Computed values

Sc4SbTe3 (space group No. 139) was studied in r2SCAN+rVV10, where its magnetic moment equals 0.00 μB per formula unit.
Within DFT (r2SCAN), SrPdAs (space group P63/mmc) is found to have a total spin moment of 0.00 μB per formula unit.
GdRh3B (space group No. 221) was studied in DFT (r2SCAN), where its net moment m per formula unit equals 6.37 μ_B.
Fe2PtAlC (space group P4/mmm) was studied in DFT (PBEsol) (remark: another spin order may be lower), where its net moment m per formula unit equals 2.72 μ_B.